DFT-r2SCAN run on V5WMn6 (space group Cmmm) finished: plasma frequency = 4.17 eV, rms Fermi velocity = 3.57 ×10⁵ m/s, resistivity times mean free path = 11.1 ×10⁻¹⁶ Ω m², lowest plasma frequency = 4.05 eV, highest plasma frequency = 4.27 eV, resistivity times mean free path along best axis = 10.7 ×10⁻¹⁶ Ω m²
DFT-r2SCAN run on GaIn3As2PSb (space group Cm) finished: mean distance from the In site to its 4 nearest neighbours = 2.664 Å
r2SCAN+rVV10 run on K2Y2Se3 (space group R-3m) finished: shear modulus = 9 GPa, Young's modulus = 23 GPa
DFT-r2SCAN run on Y2Ir2Al (space group Immm) finished: resistivity times mean free path along worst axis = 34.7 ×10⁻¹⁶ Ω m²
DFT-r2SCAN run on LaAlTe2 (space group Pm), ε_[001] = -3.6%, uniaxial finished: lowest optical phonon at the zone centre (negative if imaginary) = 76.31 cm⁻¹
HSE06 + SOC run on HfAuGa (space group P-6m2), holes finished: Seebeck coefficient at 900 K (doping 1e+18 per cm³) = -14 μV/K, Seebeck coefficient at 900 K (doping 1e+19 per cm³) = -14 μV/K, Seebeck coefficient at 900 K (doping 1e+20 per cm³) = -12 μV/K, Seebeck coefficient at 900 K (doping 1e+21 per cm³) = 6 μV/K
DFT-r2SCAN run on Ti6Ni5Ga (space group P-1) finished: plasma frequency = 2.26 eV, rms Fermi velocity = 1.87 ×10⁵ m/s, resistivity times mean free path = 20.4 ×10⁻¹⁶ Ω m², lowest plasma frequency = 1.72 eV, highest plasma frequency = 2.83 eV, resistivity times mean free path along best axis = 14.6 ×10⁻¹⁶ Ω m²
DFT-r2SCAN run on Sr2PtAg (space group P21/m) finished: elastic constant (C46) = -1.2 GPa